Computed values

melilite-type Ba2MgSi2O7, neutral vacancy on the oxygen sublattice, in the oxygen-rich limit, 4e position at fractional coordinates 0.36, 0.86, 0.75 by r2SCAN meta-GGA -> defect formation energy 6.0 eV
BaSrMg2F8 in I-4, electron carriers by HSE06 + spin-orbit coupling -> Seebeck coefficient at 900 K (doping 1e+18 per cm³) -554 μV/K, Seebeck coefficient at 900 K (doping 1e+19 per cm³) -357 μV/K, Seebeck coefficient at 900 K (doping 1e+20 per cm³) -172 μV/K